orthorhombic Mg₆O₈Ta [Cmme], gap: G0W0, wavelength: 589, thickness: 500 | G₀W₀@r²SCAN | theoretical band gap by G0W0 to which the spectrum is moved 2.42 eV | theoretical band gap by G0W0 2.42 eV